| Compound | Space group | Method | Result |
|---|---|---|---|
| cubic perovskite CaFeO$_{3}$ | Pm$\bar{3}$m | PET-OMat-S (machine-learned potential) | unit-cell volume (Z = 1) 56.07 Å³ |
| Ba2CuInS4 | P21 | r²SCAN | volume of the unit cell 451.7 Å³; number of atoms in the cell 16 |
| Ag$_{2}$AsS$_{3}$ | Imm2 | LDA | unit cell volume (Z = 2) 252.0 Å³; volume per atom 21.00 Å³ |
| C$_{32}$H$_{30}$N$_{2}$O$_{8}$ | P1 | r2SCAN+rVV10 | conventional cell volume (Z = 1) 681.8 Å³ |
| Bi$_{2}$WO$_{6}$ | Aea2 | r2SCAN+rVV10 | volume of the conventional unit cell 490.3 Å³; number of formula units Z 4; volume per atom 13.62 Å³ |
| Al3In2N2Sb3 | Cm | PBEsol | unit cell volume (20 atoms) 445.4 Å³; volume per atom 22.27 Å³ |
| MgTe | P6$_{3}$/mmc | PET-MAD-S 1.6 (machine-learned potential) | conventional cell volume (Z = 2) 127.1 Å³; volume per atom 31.77 Å³ |
| Sr$_{4}$Zn$_{2}$SbAsBi$_{2}$ | Cm | r²SCAN | cell volume V 649.6 Å³; number of atoms in the cell 20; volume per atom 32.48 Å³ |